First-principles data

In3AlO6 [R-3] by r2SCAN -> Frohlich parameter (hole) 4.7, Fröhlich α for electrons 1.1
Cd4Te3S [Pmm2] by r2SCAN -> Frohlich parameter (hole) 0.76, Fröhlich α for electrons 0.34